DFT results

With DFT-r2SCAN, we obtain for intermetallic Ti6Al7 in R-3m a plasma frequency ω_p of 1.55 eV, a r.m.s. Fermi speed of 1.67 ×10⁵ m/s, a ρλ of 37.6 ×10⁻¹⁶ Ω m², a smallest intraband plasma frequency of 1.06 eV, a plasma frequency along the direction where it is highest of 1.75 eV and a resistivity scaling figure of merit ρλ for the best axis of 30.9 ×10⁻¹⁶ Ω m². Calculations on cesium rubidium palladium oxide (CsRbPd2O4) in Amm2 with DFT-r2SCAN yield a plasma frequency ω_p of 1.03 eV, a r.m.s. Fermi speed of 2.58 ×10⁵ m/s, a ρλ of 138 ×10⁻¹⁶ Ω m², a smallest intraband plasma frequency of 0.07 eV, a plasma frequency along the direction where it is highest of 1.78 eV and a resistivity scaling figure of merit ρλ for the best axis of 46.3 ×10⁻¹⁶ Ω m². With DFT-r2SCAN, we obtain for intermetallic Ca4MgAg in P4/mmm a plasma frequency ω_p of 4.51 eV, a r.m.s. Fermi speed of 5.36 ×10⁵ m/s, a ρλ of 15.0 ×10⁻¹⁶ Ω m², a smallest intraband plasma frequency of 4.30 eV, a plasma frequency along the direction where it is highest of 4.62 eV and a resistivity scaling figure of merit ρλ for the best axis of 14.1 ×10⁻¹⁶ Ω m². Calculations on intermetallic ZnIn4Ga3 in C2/m with DFT-r2SCAN yield a plasma frequency ω_p of 7.67 eV, a r.m.s. Fermi speed of 11.4 ×10⁵ m/s, a ρλ of 10.0 ×10⁻¹⁶ Ω m², a smallest intraband plasma frequency of 6.58 eV, a plasma frequency along the direction where it is highest of 8.30 eV and a resistivity scaling figure of merit ρλ for the best axis of 8.83 ×10⁻¹⁶ Ω m². With DFT-r2SCAN, we obtain for scandium zirconium titanium silicide (ScZr4TiSi4) in P4/m a plasma frequency ω_p of 1.91 eV, a r.m.s. Fermi speed of 2.21 ×10⁵ m/s, a ρλ of 32.5 ×10⁻¹⁶ Ω m², a smallest intraband plasma frequency of 1.82 eV, a plasma frequency along the direction where it is highest of 1.95 eV and a resistivity scaling figure of merit ρλ for the best axis of 31.8 ×10⁻¹⁶ Ω m². With DFT-r2SCAN, we obtain for intermetallic Sc2Pt3Cu4 in C2/m a plasma frequency ω_p of 3.93 eV, a r.m.s. Fermi speed of 4.45 ×10⁵ m/s, a ρλ of 15.4 ×10⁻¹⁶ Ω m², a smallest intraband plasma frequency of 3.27 eV, a plasma frequency along the direction where it is highest of 4.24 eV and a resistivity scaling figure of merit ρλ for the best axis of 13.5 ×10⁻¹⁶ Ω m². Calculations on intermetallic V5CoRu6 in Cmmm with DFT-r2SCAN yield a plasma frequency ω_p of 3.82 eV, a r.m.s. Fermi speed of 3.22 ×10⁵ m/s, a ρλ of 12.0 ×10⁻¹⁶ Ω m², a smallest intraband plasma frequency of 3.32 eV, a plasma frequency along the direction where it is highest of 4.14 eV and a resistivity scaling figure of merit ρλ for the best axis of 10.2 ×10⁻¹⁶ Ω m². Calculations on Sc2Fe2GeSiC in Cm with DFT-r2SCAN yield a plasma frequency ω_p of 2.42 eV, a r.m.s. Fermi speed of 2.88 ×10⁵ m/s, a ρλ of 25.9 ×10⁻¹⁶ Ω m², a smallest intraband plasma frequency of 1.79 eV, a plasma frequency along the direction where it is highest of 2.78 eV and a resistivity scaling figure of merit ρλ for the best axis of 20.0 ×10⁻¹⁶ Ω m².